First-principles data

DFT (PBEsol) gives Al3Cu2Ni (space group Imma) a mean distance from Ni to its 10 nearest neighbours of 2.471 Å.

DFT (r2SCAN) gives Ca4Zn2Ni3Ru (space group Cm) a mean distance from Ni to its 10 nearest neighbours of 2.816 Å and a mean distance from Ru to its 10 nearest neighbours of 2.823 Å.